Computed values

Co1 Ir2 W1 in Ama2
functional: r²SCAN
cell volume (Z = 4): 216.5 Å³
volume per atom: 13.53 Å³

As1 Br4 Tl1 in C2/c
functional: r2SCAN+rVV10
unit cell volume (Z = 4): 777.8 Å³

Au1 Pt1 Sr1 Zn1 in R3m
functional: HISS+SOC
volume of the unit cell (hexagonal axes, Z = 3): 274.9 Å³

Cd1 Lu2 O6 Sn1 in R3
functional: r2SCANh
volume of the conventional unit cell (hexagonal axes): 391.5 Å³
number of atoms in the cell: 30

Ta4Nb3C7 in R-3m
functional: GGA-PBEsol
volume of the conventional unit cell (hexagonal axes): 460.5 Å³
number of atoms in the cell: 42

SrReN3 in P21/c
functional: r2SCAN+rVV10
unit cell volume (20 atoms): 317.0 Å³

AgTlO2 in R-3m
functional: BLYP
unit cell volume (hexagonal axes, 12 atoms): 218.7 Å³
volume per atom: 18.23 Å³

Zn2HfTiN4 in Pm
functional: HSE06+D3
volume of the unit cell: 88.40 Å³
number of formula units Z: 1

Ga1 In1 P2 in P3m1
functional: r²SCAN
unit cell volume: 91.87 Å³
number of formula units Z: 1

Cd7Se6Te in R3m
functional: r²SCAN
unit cell volume (hexagonal axes): 1250 Å³
number of atoms in the cell: 42
volume per atom: 29.76 Å³

Na1 O4 Re1 in I4₁/amd
functional: GGA-PBEsol
cell volume: 399.9 Å³
number of atoms in the cell: 24

SrB2O3F2 in P321
functional: HSE
volume of the unit cell: 78.40 Å³
number of atoms in the cell: 8
volume per atom: 9.800 Å³

Ge2 O7 Sm2 in C2/m
functional: r²SCAN
conventional cell volume (22 atoms): 325.8 Å³

Al5 Ni7 Ti3 in R3m
functional: GGA-PBE
cell volume V (hexagonal axes): 598.0 Å³
number of formula units Z: 3

Ag1 Ba1 Gd1 Po3 in Cmcm
functional: r2SCAN+rVV10
conventional cell volume (Z = 4): 826.6 Å³

chalcopyrite AgInSe2 in I-42d
functional: r²SCAN
unit cell volume: 449.1 Å³
number of atoms in the cell: 16

Cs2AgFeCl6 in Fm-3m
functional: HSE
remark: not the ground state
unit-cell volume (40 atoms): 1118 Å³

Hf1 O4 Si1 in P2₁/c
functional: GGA-PBE
volume of the conventional unit cell: 123.8 Å³
number of atoms in the cell: 12

ordered Sn₀.₂₅Si₀.₂₅Ge₀.₅ in P4̄m2
functional: GFN1-xTB (tight binding)
volume of the unit cell: 101.0 Å³
number of atoms in the cell: 4

HgZn3S3Te in P3m1
functional: Stillinger-Weber (force field)
unit-cell volume: 186.9 Å³
number of formula units Z: 1
volume per atom: 23.36 Å³

A15 Ti₃Pd
functional: DFT-LDA
unit cell volume (Z = 2): 120.6 Å³

Cs1 Pb1 Rb1 S4 Th1 in P2/m
functional: r²SCAN
unit cell volume: 250.6 Å³
number of atoms in the cell: 8

B2 Ni3 Pd1 in Fmm2
functional: r²SCAN
conventional cell volume: 225.5 Å³
number of atoms in the cell: 24

In1 Sb1 in R3̄m
functional: PBEsol+D3(BJ)
conventional cell volume (hexagonal axes): 157.2 Å³
number of formula units Z: 3

N1 O1 Sr4 in P2/m
functional: r²SCAN
unit cell volume: 168.9 Å³
number of formula units Z: 1

Ag2 Ge1 S1 Se2 in Cmc2₁
functional: GGA-PBEsol
unit cell volume: 566.5 Å³
number of atoms in the cell: 24
volume per atom: 23.60 Å³

double perovskite Ba₂NiWO₆
functional: PET-OMat-S (machine-learned potential)
unit cell volume: 551.7 Å³
number of atoms in the cell: 40

Cu1 O1 Te1 Y1 in P4/nmm
functional: r²SCAN
unit-cell volume (8 atoms): 148.9 Å³

Ba1 In2 Pd1 in Cmcm
functional: r²SCAN
cell volume: 437.4 Å³
number of formula units Z: 4

WC-type NbN
functional: r²SCAN
volume of the conventional unit cell: 21.72 Å³
number of atoms in the cell: 2

Cl4 Ge1 Sr1 in P2₁
functional: vdW-DF-cx
unit cell volume (Z = 2): 297.4 Å³

In1 La1 Se2 in Pmc2₁
functional: PET-OMat-S (machine-learned potential)
volume of the conventional unit cell (8 atoms): 215.9 Å³